When a tin-for-antimony substitution in GaIr2Nb2Sb [I-42d] (at the chemical potential limit most favorable to the defect) is calculated with r2SCAN with HSE06 band edges, the formation energy (charge 0, Fermi level at VBM) is 0.67 eV and the formation energy (charge -1, Fermi level at VBM) is 0.68 eV.
We ran r2SCAN with HSE06 band edges on interstitial zirconium in ZrSr2O4 [Pbam] (at the chemical potential limit most favorable to the defect) (remark: further charges may be stable) and found that its formation energy (charge +3, Fermi level at VBM) is -6.84 eV, its formation energy (charge +2, Fermi level at VBM) is -3.78 eV, its formation energy (charge +1, Fermi level at VBM) is 0.11 eV and its formation energy (charge 0, Fermi level at VBM) is 4.38 eV.
When Br on S's site in NbS3 [P21/c] (site 4e at 0.13 0.07 0.92, in the growth that favours it most) is calculated with r2SCAN+rVV10 with HSE06 band edges, the formation energy (charge +1, Fermi level at VBM) is 1.21 eV, the formation energy (charge 0, Fermi level at VBM) is 1.62 eV and the formation energy (charge -1, Fermi level at VBM) is 2.29 eV.
When a tin-for-indium substitution in InBa2SbO6 [Fm-3m] (at the chemical potential limit most favorable to the defect) is calculated with r2SCAN with HSE06 band edges (remark: Its formation energy is below zero at every Fermi level, so either the crystal takes up this defect in bulk, or a competing phase that would limit it isn't listed), the formation energy (charge +1, Fermi level at VBM) is -2.77 eV and the formation energy (charge 0, Fermi level at VBM) is -0.17 eV.
We ran r2SCAN+rVV10 with HSE06 band edges on a nickel-for-scandium substitution in InScSe2 [R3m] (at the chemical potential limit most favorable to the defect) (remark: further charges may be stable) and found that its formation energy (charge -1, Fermi level at VBM) is 1.82 eV, its formation energy (charge -2, Fermi level at VBM) is 2.29 eV and its formation energy (charge -3, Fermi level at VBM) is 2.40 eV.
When Sb on Sn's site in 2H-SnS2 [P-3m1] (in the growth that favours it most) is calculated with r2SCAN+rVV10 with HSE06 band edges, the formation energy (charge +1, Fermi level at VBM) is -1.05 eV, the formation energy (charge 0, Fermi level at VBM) is 0.48 eV and the formation energy (charge -1, Fermi level at VBM) is 2.22 eV.
When F on O's site in alpha-Zn2V2O7 [C2/c] (site 8f at 0.22 0.42 0.11, in the growth that favours it most) is calculated with r2SCAN with HSE06 band edges, the formation energy (charge +1, Fermi level at VBM) is -2.03 eV, the formation energy (charge 0, Fermi level at VBM) is 0.62 eV and the formation energy (charge -1, Fermi level at VBM) is 5.61 eV.
We ran r2SCAN+rVV10 with HSE06 band edges on the bismuth vacancy in BiSbS3 [Pnma] (at the chemical potential limit most favorable to the defect) and found that its formation energy (charge +3, Fermi level at VBM) is -0.34 eV, its formation energy (charge +2, Fermi level at VBM) is 0.28 eV, its formation energy (charge +1, Fermi level at VBM) is 0.42 eV, its formation energy (charge 0, Fermi level at VBM) is 1.70 eV, its formation energy (charge -1, Fermi level at VBM) is 2.26 eV and its formation energy (charge -2, Fermi level at VBM) is 3.63 eV.
We ran r2SCAN with HSE06 band edges on the sulfur vacancy in Ga2CuAsS2 [I-4m2] (at the chemical potential limit most favorable to the defect) and found that its formation energy (charge 0, Fermi level at VBM) is 2.12 eV, its formation energy (charge -1, Fermi level at VBM) is 2.73 eV and its formation energy (charge -2, Fermi level at VBM) is 3.89 eV.
When a terbium-for-germanium substitution in α-PbO2-type GeO2 (at the chemical potential limit most favorable to the defect) is calculated with r2SCAN with HSE06 band edges (remark: further charges may be stable), the formation energy (charge 0, Fermi level at VBM) is 4.70 eV and the formation energy (charge -1, Fermi level at VBM) is 6.02 eV.
We ran r2SCAN with HSE06 band edges on Se vacancy in YSeF [P21/m] (site 2e at 0.16 0.25 0.99, in the growth that favours it most) (remark: further charges may be stable) and found that its formation energy (charge +2, Fermi level at VBM) is -2.35 eV, its formation energy (charge +1, Fermi level at VBM) is -0.13 eV and its formation energy (charge 0, Fermi level at VBM) is 2.48 eV.
We ran r2SCAN+rVV10 with HSE06 band edges on a lithium-for-magnesium substitution in ordered Mg0.5Hg0.5Se [P-4m2] (at the chemical potential limit most favorable to the defect) and found that its formation energy (charge +1, Fermi level at VBM) is 0.64 eV and its formation energy (charge -1, Fermi level at VBM) is 1.15 eV.
We ran r2SCAN with HSE06 band edges on interstitial lutetium in Zr3Lu4O12 [P1] (at the chemical potential limit most favorable to the defect) (remark: further charges may be stable) and found that its formation energy (charge +3, Fermi level at VBM) is -7.86 eV and its formation energy (charge +2, Fermi level at VBM) is -3.53 eV.
We ran r2SCAN with HSE06 band edges on a magnesium-for-samarium substitution in triclinic SmBO3 (most favourable growth environment for this defect, position 2i, (x, y, z) = (0.06, 0.35, 0.27)) (remark: further charges may be stable) and found that its formation energy (charge 0, Fermi level at VBM) is 1.95 eV and its formation energy (charge -1, Fermi level at VBM) is 3.56 eV.
When a zirconium-for-yttrium substitution in YOF [P21/c] (at the chemical potential limit most favorable to the defect) is calculated with r2SCAN with HSE06 band edges, the formation energy (charge +1, Fermi level at VBM) is -4.04 eV, the formation energy (charge -1, Fermi level at VBM) is 7.35 eV, the formation energy (charge -2, Fermi level at VBM) is 13.62 eV and the formation energy (charge -3, Fermi level at VBM) is 20.14 eV.
When antisite arsenic on the antimony sublattice in ordered ZnSiSb0.5As1.5 [C2] (at the chemical potential limit most favorable to the defect) is calculated with r2SCAN with HSE06 band edges (remark: Its formation energy is below zero at every Fermi level, so either the crystal takes up this defect in bulk, or a competing phase that would limit it isn't listed), the formation energy (charge 0, Fermi level at VBM) is -0.22 eV.
When the sulfur vacancy in CuAu-ordered InCuS2 [P-4m2] (at the chemical potential limit most favorable to the defect) is calculated with r2SCAN with HSE06 band edges, the formation energy (charge 0, Fermi level at VBM) is 0.97 eV and the formation energy (charge -1, Fermi level at VBM) is 2.48 eV.
We ran r2SCAN with HSE06 band edges on a silicon-for-antimony substitution in Zn2Li3SbO6 [C2/m] (at the chemical potential limit most favorable to the defect) (remark: further charges may be stable) and found that its formation energy (charge 0, Fermi level at VBM) is 2.57 eV and its formation energy (charge -1, Fermi level at VBM) is 4.02 eV.
When interstitial H in M'-YTaO4 [P2/c] (in the growth that favours it most) is calculated with r2SCAN with HSE06 band edges, the formation energy (charge +1, Fermi level at VBM) is -2.00 eV and the formation energy (charge -1, Fermi level at VBM) is 6.15 eV.
We ran r2SCAN+rVV10 with HSE06 band edges on antisite tin on the silver sublattice in SnAg2Se2S [Cmc21] (at the chemical potential limit most favorable to the defect) (remark: further charges may be stable) and found that its formation energy (charge +3, Fermi level at VBM) is 0.60 eV, its formation energy (charge +2, Fermi level at VBM) is 0.51 eV, its formation energy (charge +1, Fermi level at VBM) is 0.52 eV and its formation energy (charge 0, Fermi level at VBM) is 1.32 eV.
When antisite ruthenium on the yttrium sublattice in RuYNaH6 [F-43m] (at the chemical potential limit most favorable to the defect) is calculated with r2SCAN with HSE06 band edges (remark: further charges may be stable), the formation energy (charge +1, Fermi level at VBM) is 5.20 eV, the formation energy (charge 0, Fermi level at VBM) is 7.00 eV, the formation energy (charge -1, Fermi level at VBM) is 9.40 eV, the formation energy (charge -2, Fermi level at VBM) is 12.92 eV and the formation energy (charge -3, Fermi level at VBM) is 16.97 eV.
We ran r2SCAN with HSE06 band edges on Cu on Li's site in LiCuCO3 [P21/c] (in the growth that favours it most) and found that its formation energy (charge +1, Fermi level at VBM) is -0.36 eV, its formation energy (charge 0, Fermi level at VBM) is 0.74 eV, its formation energy (charge -1, Fermi level at VBM) is 3.66 eV and its formation energy (charge -2, Fermi level at VBM) is 5.74 eV.
We ran r2SCAN with HSE06 band edges on an arsenic-for-phosphorus substitution in IrSbP [P21/c] (at the chemical potential limit most favorable to the defect) and found that its formation energy (charge 0, Fermi level at VBM) is 0.09 eV and its formation energy (charge -2, Fermi level at VBM) is 3.19 eV.
We ran r2SCAN with HSE06 band edges on the oxygen vacancy in Zn2BaO3 [Immm] (Wyckoff site 4j, x = 0.5, y = 0, z = 0.21, optimal growth conditions for forming the defect) (remark: further charges may be stable) and found that its formation energy (charge +2, Fermi level at VBM) is -3.38 eV, its formation energy (charge +1, Fermi level at VBM) is -0.82 eV and its formation energy (charge 0, Fermi level at VBM) is 1.45 eV.